Computed values

A15 V3Au in Pm-3n by DFT-PBEsol => unit cell volume (Z = 2) 111.2 Å³
orthorhombic SrCaIr2Fe2Sn4 in C222 by r2SCAN+rVV10 (remark: not the ground state) => unit cell volume 436.5 Å³, number of formula units Z 2
ReSeO6 in P6/mmm by DFT (LDA) => unit cell volume (24 atoms) 335.3 Å³, volume per atom 13.97 Å³
monoclinic Li4ScIn3Te8 in C2/m by PET-OMAD-S (machine-learned potential) => unit cell volume 836.2 Å³, number of atoms in the cell 32
orthorhombic Y3Ga3Al2 in Cmcm by DFT-r2SCAN => unit cell volume 680.6 Å³, number of atoms in the cell 32
Zr3Ta3Ga4 in Amm2 by DFT-PBE => unit cell volume 364.8 Å³, number of formula units Z 2
hexagonal TiWN2 in P-6m2 by DFT-r2SCAN => unit cell volume (4 atoms) 39.60 Å³
monoclinic B3N2As in C2/m by DFT (LDA) => unit cell volume 231.4 Å³, number of atoms in the cell 24
orthorhombic K9BiP4S16 in P21212 by r2SCAN+rVV10 => unit cell volume (60 atoms) 1546 Å³
orthorhombic CrCoIr2 in Pmmn by DFT-r2SCAN => unit cell volume 104.1 Å³, number of atoms in the cell 8
CaMnCl6 in C2 by rVV10 => unit cell volume 409.8 Å³, number of atoms in the cell 16, volume per atom 25.61 Å³
C15 TaV2 by DFT-PBEsol => unit cell volume (Z = 8) 350.5 Å³
orthorhombic SrO4I2 in Ccce by HSE06+D3 => unit cell volume 549.6 Å³, number of atoms in the cell 28
tetragonal ZrCuAg2 in I4/mmm by DFT-HSE06 => unit cell volume 139.0 Å³, number of atoms in the cell 8
trigonal InBP2 in P3m1 by PET-OMat-S (machine-learned potential) => unit cell volume (4 atoms) 72.47 Å³
tetragonal Mg2ZrCu4Ge in P4/mmm by MACE-MPA-0 (machine-learned potential) => unit cell volume 126.4 Å³, number of formula units Z 1
rhombohedral CsBe2ScAl6V2O18 in R-3m by DFT-r2SCAN => unit cell volume (hexagonal axes, Z = 3) 1033 Å³
orthorhombic In2NAs in Pmn21 by DFT-PBE => unit cell volume 174.4 Å³, number of formula units Z 2
rhombohedral Li3In2 in R-3m by DFT-PBE => unit cell volume (hexagonal axes) 289.0 Å³, number of atoms in the cell 15, volume per atom 19.27 Å³
tetragonal InAlSe2 in I4/mcm by DFT-r2SCAN => unit cell volume 411.7 Å³, number of formula units Z 4
Li2CdSiSe2STe in Cm by DFT-r2SCAN => unit cell volume (Z = 2) 391.5 Å³, volume per atom 24.47 Å³
TaPd7 in Fm-3m by GFN1-xTB (tight binding) => unit cell volume (32 atoms) 486.0 Å³
Bi2Te2Se in Cm by GFN1-xTB (tight binding) => unit cell volume (20 atoms) 574.7 Å³
tetragonal LaBi2O4Br in P4/mmm by DFT-r2SCAN => unit cell volume 148.5 Å³, number of formula units Z 1